cesium monouranate (I4/mmm), electron transport by HSE06 + spin-orbit coupling => thermopower at 300 K for a doping level of 1e+18 cm⁻³ -612 μV K⁻¹, thermopower at 300 K for a doping level of 1e+19 cm⁻³ -414 μV K⁻¹, thermopower at 300 K for a doping level of 1e+20 cm⁻³ -215 μV K⁻¹, thermopower at 300 K for a doping level of 1e+21 cm⁻³ -43 μV K⁻¹